DFT results

HSE06 hybrid DFT gives CuAl3In2Se8 (P-4, no. 81) a volume of the unit cell of 359.6 Å³, a number of formula units Z of 1 and a volume per atom of 25.69 Å³.

r2SCAN meta-GGA predicts that wurtzite silver bromide has a unit cell volume (Z = 2) of 121.9 Å³.

PET-OMat-S (machine-learned potential) gives MgCuF4 (Cmmm) a cell volume V of 138.1 Å³ and a number of formula units Z of 2.

DFT (PBEsol) gives cesium hexafluorobromate (R-3m, no. 166) a cell volume (hexagonal axes, 24 atoms) of 449.7 Å³.

DFT (PBEsol) predicts that ScAlN2 (C2/m) has a cell volume (16 atoms) of 157.0 Å³.

r2SCAN meta-GGA gives NiB7P9 (P3m1) a volume of the unit cell of 207.7 Å³ and a number of formula units Z of 1.

MACE-MPA-0 (machine-learned potential) gives SrMgS2 (Pmmn, no. 59) a volume of the conventional unit cell (Z = 2) of 188.7 Å³.

HSE06+D3 gives MgTe (R-3m) a volume of the conventional unit cell (hexagonal axes, Z = 6) of 395.1 Å³ and a volume per atom of 32.92 Å³.

r2SCAN meta-GGA predicts that NaCa2Ru2Si2 (I4/mmm, no. 139) has a volume of the conventional unit cell (14 atoms) of 325.8 Å³.

r2SCAN meta-GGA predicts that Hf3Mn2GaN (Imma) has a cell volume of 857.9 Å³, a number of atoms in the cell of 56 and a volume per atom of 15.32 Å³.

r2SCAN meta-GGA predicts that HfRhCu2 (I4/mmm, no. 139) has a volume of the unit cell (Z = 2) of 113.8 Å³.

r2SCAN meta-GGA gives KSr2Nb3O10 (P4/mmm, no. 123) a volume of the conventional unit cell (16 atoms) of 233.8 Å³.

SevenNet-0 (machine-learned potential) gives In4AlP3Sb2 (R3m) a cell volume (hexagonal axes, 30 atoms) of 873.5 Å³.

DFT (PBE) gives KAu2 (Fd-3m, no. 227) a cell volume (24 atoms) of 559.7 Å³.

DFT (PBEsol) gives Ga2InC2 (I4/mmm, no. 139) a unit cell volume (Z = 2) of 132.5 Å³.

DFT (PBEsol) predicts that Au3Ag3Sn2 (P-6m2) has a volume of the conventional unit cell of 147.2 Å³ and a number of atoms in the cell of 8.

N12 gives Mo4N3 (I4/mmm, no. 139) a volume of the unit cell of 149.7 Å³ and a number of atoms in the cell of 14.

HISS gives MnGa (P2_13, no. 198) (remark: doubtful) a cell volume (8 atoms) of 138.2 Å³.

r2SCAN meta-GGA predicts that Cr3W2 (C2/m, no. 12) has a unit cell volume (20 atoms) of 266.5 Å³.

DFT (PBEsol) gives K2CdGeO4 (I-4, no. 82) a volume of the conventional unit cell of 266.0 Å³ and a number of formula units Z of 2.

DFT (PBEsol) predicts that Pd4GeTi (P-6m2, no. 187) has a cell volume V of 88.60 Å³ and a number of formula units Z of 1.

DFT (PBE) predicts that LaMnFeIr2As12 (P-1, no. 2) has a unit cell volume (17 atoms) of 307.8 Å³.

SevenNet-l3i5 (machine-learned potential) gives InGa2Ge (Pmmm, no. 47) a volume of the unit cell of 87.75 Å³, a number of formula units Z of 1 and a volume per atom of 21.94 Å³.

r2SCAN+U predicts that Ca2NiO2(AsO4) (Cmc21) has a volume of the conventional unit cell (40 atoms) of 503.6 Å³.